Formula, Symmetry, Functional, Magnetic moment per formula unit [μB]
orthorhombic Ta2Ni3Se8, No. 55, r2SCAN meta-GGA, 0.00